{"formula": "Hf4CuAg", "sg": "P4/mmm", "xc": "r²SCAN", "colour CIELAB (L*)": 77, "colour CIELAB (a*)": 0.00, "colour CIELAB (b*)": -3, "colour CIELAB (C*)": 3}
{"formula": "Nb8PdGe2Sb4", "sg": "I-42m", "xc": "r²SCAN", "colour CIELAB (L*)": 77, "colour CIELAB (a*)": 2, "colour CIELAB (b*)": 3, "colour CIELAB (C*)": 4}
{"formula": "Ti10Ge3As3", "sg": "P-62m", "xc": "r²SCAN", "colour CIELAB (L*)": 76, "colour CIELAB (a*)": -4, "colour CIELAB (b*)": 5, "colour CIELAB (C*)": 6}
{"formula": "Zr2CrPt", "sg": "P4/mmm", "xc": "r²SCAN", "colour CIELAB (L*)": 80, "colour CIELAB (a*)": -2, "colour CIELAB (b*)": 3, "colour CIELAB (C*)": 4}
{"formula": "Sc4Co3Pt", "sg": "R-3m", "xc": "r²SCAN", "colour CIELAB (L*)": 75, "colour CIELAB (a*)": 2, "colour CIELAB (b*)": 4, "colour CIELAB (C*)": 4}
{"formula": "YNi2RuB", "sg": "P4/mmm", "xc": "r²SCAN", "colour CIELAB (L*)": 80, "colour CIELAB (a*)": 0.00, "colour CIELAB (b*)": 4, "colour CIELAB (C*)": 4}
{"formula": "MgAu6Zn5", "sg": "Cmmm", "xc": "r²SCAN", "colour CIELAB (L*)": 87, "colour CIELAB (a*)": 2, "colour CIELAB (b*)": -5, "colour CIELAB (C*)": 5}
{"formula": "GdOs2Al2B", "sg": "P4/mmm", "xc": "r²SCAN", "colour CIELAB (L*)": 70, "colour CIELAB (a*)": 3, "colour CIELAB (b*)": 8, "colour CIELAB (C*)": 9}
{"formula": "Ge2TeSe", "sg": "Pm", "xc": "r2SCAN+rVV10", "colour CIELAB (L*)": 84, "colour CIELAB (a*)": -2, "colour CIELAB (b*)": 2, "colour CIELAB (C*)": 3}
{"formula": "Sr2Pt4CuSb3", "sg": "P-4m2", "xc": "r²SCAN", "colour CIELAB (L*)": 75, "colour CIELAB (a*)": 2, "colour CIELAB (b*)": -1, "colour CIELAB (C*)": 2}
{"formula": "Mg2Ni12Si7", "sg": "P-6", "xc": "r²SCAN", "colour CIELAB (L*)": 78, "colour CIELAB (a*)": 2, "colour CIELAB (b*)": 2, "colour CIELAB (C*)": 2}
{"formula": "YSc5Zn6", "sg": "Immm", "xc": "r²SCAN", "colour CIELAB (L*)": 75, "colour CIELAB (a*)": 1, "colour CIELAB (b*)": 2, "colour CIELAB (C*)": 3}
{"formula": "HgZnO2", "sg": "I-42d", "xc": "r²SCAN", "colour CIELAB (L*)": 47, "colour CIELAB (a*)": 1, "colour CIELAB (b*)": 1, "colour CIELAB (C*)": 1}
{"formula": "CaMg4Ga2", "sg": "P42/mnm", "xc": "r²SCAN", "colour CIELAB (L*)": 86, "colour CIELAB (a*)": -2, "colour CIELAB (b*)": 1, "colour CIELAB (C*)": 2}
{"formula": "YAgAl", "sg": "Pnma", "xc": "r²SCAN", "colour CIELAB (L*)": 76, "colour CIELAB (a*)": 1, "colour CIELAB (b*)": 6, "colour CIELAB (C*)": 6}
{"formula": "TiW5", "sg": "Cmmm", "xc": "r²SCAN", "colour CIELAB (L*)": 79, "colour CIELAB (a*)": 2, "colour CIELAB (b*)": 3, "colour CIELAB (C*)": 3}
{"formula": "LaYIr2Ga2", "sg": "P-3m1", "xc": "r²SCAN", "colour CIELAB (L*)": 80, "colour CIELAB (a*)": -3, "colour CIELAB (b*)": 4, "colour CIELAB (C*)": 6}
{"formula": "GdI", "sg": "R-3m", "xc": "r2SCAN+rVV10", "colour CIELAB (L*)": 61, "colour CIELAB (a*)": -3, "colour CIELAB (b*)": 2, "colour CIELAB (C*)": 4}
{"formula": "TiMoC2", "sg": "R-3m", "xc": "r²SCAN", "colour CIELAB (L*)": 71, "colour CIELAB (a*)": 6, "colour CIELAB (b*)": -5, "colour CIELAB (C*)": 8}
{"formula": "BaCu2Se3", "sg": "P21/m", "xc": "r²SCAN", "colour CIELAB (L*)": 61, "colour CIELAB (a*)": 2, "colour CIELAB (b*)": 9, "colour CIELAB (C*)": 9}
{"formula": "Ba2YbReO6", "sg": "Fm-3m", "xc": "r²SCAN", "colour CIELAB (L*)": 37, "colour CIELAB (a*)": -8, "colour CIELAB (b*)": -10, "colour CIELAB (C*)": 13}
{"formula": "Nb2Pt3", "sg": "Immm", "xc": "r²SCAN", "colour CIELAB (L*)": 78, "colour CIELAB (a*)": 2, "colour CIELAB (b*)": 1, "colour CIELAB (C*)": 2}
{"formula": "BaAg5Ga2", "sg": "Immm", "xc": "r²SCAN", "colour CIELAB (L*)": 89, "colour CIELAB (a*)": -1, "colour CIELAB (b*)": 10, "colour CIELAB (C*)": 10}
{"formula": "V2WAl", "sg": "P4/mmm", "xc": "r²SCAN", "colour CIELAB (L*)": 82, "colour CIELAB (a*)": -1, "colour CIELAB (b*)": 5, "colour CIELAB (C*)": 5}
{"formula": "LaGe3", "sg": "Cmcm", "xc": "r²SCAN", "colour CIELAB (L*)": 80, "colour CIELAB (a*)": 0.00, "colour CIELAB (b*)": 6, "colour CIELAB (C*)": 6}
{"formula": "VAuGa", "sg": "P4/nmm", "xc": "r²SCAN", "colour CIELAB (L*)": 78, "colour CIELAB (a*)": 0.00, "colour CIELAB (b*)": -2, "colour CIELAB (C*)": 2}
{"formula": "V2CS2", "sg": "R-3m", "xc": "r2SCAN+rVV10", "colour CIELAB (L*)": 74, "colour CIELAB (a*)": 0.00, "colour CIELAB (b*)": 7, "colour CIELAB (C*)": 7}
{"formula": "LaSc2Rh", "sg": "P4/mmm", "xc": "r²SCAN", "colour CIELAB (L*)": 83, "colour CIELAB (a*)": -4, "colour CIELAB (b*)": 5, "colour CIELAB (C*)": 6}
{"formula": "Mg2Ag5Sn", "sg": "I4/mmm", "xc": "r²SCAN", "colour CIELAB (L*)": 92, "colour CIELAB (a*)": 0.00, "colour CIELAB (b*)": 5, "colour CIELAB (C*)": 5}
{"formula": "NbNiRhGa", "sg": "I-4m2", "xc": "r²SCAN", "colour CIELAB (L*)": 78, "colour CIELAB (a*)": 1, "colour CIELAB (b*)": 1, "colour CIELAB (C*)": 2}
{"formula": "LaPt2Zn3", "sg": "P6/mmm", "xc": "r²SCAN", "colour CIELAB (L*)": 80, "colour CIELAB (a*)": 3, "colour CIELAB (b*)": 15, "colour CIELAB (C*)": 15}
{"formula": "MnCuAl", "sg": "P4/nmm", "xc": "r²SCAN", "colour CIELAB (L*)": 80, "colour CIELAB (a*)": 0.00, "colour CIELAB (b*)": 7, "colour CIELAB (C*)": 7}